Computed values

V0.5Cr0.5Si2 (P6222), random alloy | r2SCAN meta-GGA | mixing enthalpy 11.6 meV atom⁻¹ | interaction parameter Ω 0.140 eV per shared site | net spin magnetic moment per atom 0.08 μB per atom | ρ 4.94 g/cm^3 | excess volume relative to Vegard's law 0.2 %
Sc3Zn5 intermetallic (#139), (114) surface plane, top layer Sc2Zn3, then ScZn2 | r2SCAN meta-GGA | outward relaxation of surface Sc atoms relative to the slab center 0.07 Å
NiRuIrPt intermetallic (#99) | r2SCAN meta-GGA | volume scaling exponent of the magnetic moment 4.82 | hydrostatic bulk modulus 282 GPa
Li2SiAs2 (#72) | r2SCAN meta-GGA | Li-site V_zz 0.22 ×10²¹ V/m² | asymmetry parameter η of the Li EFG tensor 0.77 | absolute value of eQV_zz/h at the lithium nucleus 0.211 MHz | highest Li NQR frequency 0.116 MHz | Si-site V_zz 0.71 ×10²¹ V/m² | asymmetry parameter η of the Si EFG tensor 0.11
Mg6SnO8 (Fm-3m) | PET-OMAD-S (machine-learned potential) | lowest ω_opt(Γ) (< 0 if imaginary) 178.7 cm-1 | lattice thermal conductivity (κ_xx + κ_yy + κ_zz)/3 at 300 K 11.10 W/m-K | lattice thermal conductivity (κ_xx + κ_yy + κ_zz)/3 at 300 K with one isotope per element 11.41 W/m-K
MnVCl6 (P1) | r2SCAN+U+rVV10 shifted to the HSE06 gap | calculated energy difference ΔE (absorption onset minus band gap) 0.02 eV | photon energy at which the direct absorption coefficient reaches 10 μm⁻¹ 1.65 eV | coefficient of direct absorption for 589 nm light 1.4 per μm | theoretical maximum power conversion efficiency of a 0.5 μm thick solar cell from direct absorption 29.0 %
orthorhombic NbCaO3, (100) surface plane | GGA-PBEsol | WF 2.92 eV
sodium mercury manganese chloride (Na2HgMnCl6) (#14) | r2SCAN+U | mean Na Bader volume 9.8 Å^3 | mean Hg Bader volume 19.8 Å^3 | mean Mn Bader volume 11.3 Å^3 | mean Cl Bader volume 30.2 Å^3